Simulation summary

Li₂RhP (space group P6₃/mmc, hexagonal) was studied in r2SCAN, where its volume of the unit cell (8 atoms) equals 110.5 Å³. Within PBEsol, Fe₃CoMn₂ (space group C2/m, monoclinic) (remark: doubtful) is found to have a volume of the unit cell (Z = 2) of 124.2 Å³. NiGa4 (space group I4/mmm) was studied in PBEsol, where its volume of the unit cell (Z = 2) equals 164.6 Å³. Rb4Cr3Cl10 (space group P-1) was studied in r2SCAN+U+rVV10, where its volume of the unit cell equals 460.2 Å³ and its number of atoms in the cell equals 17. Within GAM, Ca₃Cd₂P₄ (space group C2/m, monoclinic) is found to have a volume of the unit cell of 412.4 Å³ and a number of atoms in the cell of 18. Within r2SCAN, MgAg6In (space group P4/mmm) is found to have a volume of the unit cell of 143.2 Å³ and a number of atoms in the cell of 8. HfO2 (space group P42/nmc) was studied in PBE, where its volume of the unit cell equals 67.34 Å³ and its number of formula units Z equals 2. Within r2SCAN, USn3 (space group Pm-3m) is found to have a volume of the unit cell of 102.0 Å³ and a number of atoms in the cell of 4.